Computed values

DFT (PBEsol) run on Cu₃AgCo in R3m, -1% biaxial strain in the (0001) plane finished: density of states within about 0.2 eV of the Fermi level = 0.567 states/eV per atom, spin polarisation near the Fermi level = -46.38 %, largest spin moment on one atom = 1.565 μB, energy relative to the unstrained cell = 2.839 meV/atom, mean in-plane stress, positive in tension = -3.490 GPa
LDA (VWN) run on Sc₂AsTe in R3̄m finished: density of states within about 0.2 eV of the Fermi level = 0.487 states/eV per atom, mean Fermi velocity = 4.479 10⁵ m/s